Calculated properties

| compound | space group | method | result |
|---|---|---|---|
| AgNb2Se4S2 | C2/m, #12 | r²SCAN+rVV10 | minimum niobium–sulfur bond distance d_min 2.47 Å; minimum silver–sulfur bond distance d_min 2.48 Å; minimum silver–selenium bond distance d_min 2.59 Å; minimum niobium–selenium bond distance d_min 2.62 Å |
| Rb2Ag2ThSe4 | C2/m, #12 | r²SCAN+rVV10 | minimum silver–selenium bond distance d_min 2.67 Å; minimum thorium–selenium bond distance d_min 2.92 Å; minimum rubidium–selenium bond distance d_min 3.44 Å |
| CrNiIr2 | P4/mmm, #123 | DFT (r2SCAN) | minimum chromium–iridium bond distance d_min 2.62 Å; minimum nickel–iridium bond distance d_min 2.62 Å |
| Ca3Zn2Sb4 | C2/m, #12 | r²SCAN+rVV10 | minimum zinc–antimony bond distance d_min 2.72 Å; minimum calcium–antimony bond distance d_min 3.10 Å |